Simulation summary

According to r2SCAN, Sr5Ir3O12 (P-62m) has a total magnetic moment per atom of 0.08 μ_B/atom.